First-principles data

When Ag2Au9Sn [P4/mmm] is calculated with DFT (r2SCAN), the volume-specific absorption cross-section σ_abs/V of a small sphere in H₂O (400–700 nm) is 25 μm²/μm³ and the volume-specific absorption cross-section σ_abs/V of a small sphere in H₂O (700–1350 nm) is 2.1 μm²/μm³.
We ran DFT (r2SCAN) on Hf3Nb2B6 [Cmmm] and found that its volume-specific absorption cross-section σ_abs/V of a small sphere in H₂O (400–700 nm) is 12 μm²/μm³ and its volume-specific absorption cross-section σ_abs/V of a small sphere in H₂O (700–1350 nm) is 6.6 μm²/μm³.
When Hf1 Nb2 Te2 [I4/mmm, tetragonal] is calculated with r²SCAN+rVV10, the volume-specific absorption cross-section σ_abs/V of a small sphere in H₂O (400–700 nm) is 12 μm²/μm³ and the volume-specific absorption cross-section σ_abs/V of a small sphere in H₂O (700–1350 nm) is 7.3 μm²/μm³.
We ran DFT (r2SCAN) on Au3 La2 Sn1 [Pmm2, orthorhombic] and found that its volume-specific absorption cross-section σ_abs/V of a small sphere in H₂O (400–700 nm) is 21 μm²/μm³ and its volume-specific absorption cross-section σ_abs/V of a small sphere in H₂O (700–1350 nm) is 7.2 μm²/μm³.
When BaMgAuGa2 [Imm2] is calculated with DFT (r2SCAN), the volume-specific absorption cross-section σ_abs/V of a small sphere in H₂O (400–700 nm) is 16 μm²/μm³ and the volume-specific absorption cross-section σ_abs/V of a small sphere in H₂O (700–1350 nm) is 5.8 μm²/μm³.
We ran DFT (r2SCAN) on C1 In1 Ti2 Zr1 [P4/mmm, tetragonal] and found that its volume-specific absorption cross-section σ_abs/V of a small sphere in H₂O (400–700 nm) is 10 μm²/μm³ and its volume-specific absorption cross-section σ_abs/V of a small sphere in H₂O (700–1350 nm) is 5.0 μm²/μm³.
When N1 S2 Zr8 [C2/m, monoclinic] is calculated with DFT (r2SCAN), the volume-specific absorption cross-section σ_abs/V of a small sphere in H₂O (400–700 nm) is 14 μm²/μm³ and the volume-specific absorption cross-section σ_abs/V of a small sphere in H₂O (700–1350 nm) is 5.0 μm²/μm³.
When ZrTi3Au4 [P4mm] is calculated with DFT (r2SCAN), the volume-specific absorption cross-section σ_abs/V of a small sphere in H₂O (400–700 nm) is 14 μm²/μm³ and the volume-specific absorption cross-section σ_abs/V of a small sphere in H₂O (700–1350 nm) is 4.1 μm²/μm³.
When TiPt4Zn2Ga [P4/mmm] is calculated with DFT (r2SCAN), the volume-specific absorption cross-section σ_abs/V of a small sphere in H₂O (400–700 nm) is 12 μm²/μm³ and the volume-specific absorption cross-section σ_abs/V of a small sphere in H₂O (700–1350 nm) is 5.8 μm²/μm³.
When Ba2 P1 Pt1 Ru1 [P4/nmm, tetragonal] is calculated with r²SCAN+rVV10, the volume-specific absorption cross-section σ_abs/V of a small sphere in H₂O (400–700 nm) is 13 μm²/μm³ and the volume-specific absorption cross-section σ_abs/V of a small sphere in H₂O (700–1350 nm) is 9.3 μm²/μm³.
We ran DFT (r2SCAN) on Cu5 Pt1 Zn4 [C2/m, monoclinic] and found that its volume-specific absorption cross-section σ_abs/V of a small sphere in H₂O (400–700 nm) is 24 μm²/μm³ and its volume-specific absorption cross-section σ_abs/V of a small sphere in H₂O (700–1350 nm) is 1.9 μm²/μm³.
We ran DFT (r2SCAN) on ZrCu4In [F-43m] and found that its volume-specific absorption cross-section σ_abs/V of a small sphere in H₂O (400–700 nm) is 16 μm²/μm³ and its volume-specific absorption cross-section σ_abs/V of a small sphere in H₂O (700–1350 nm) is 2.2 μm²/μm³.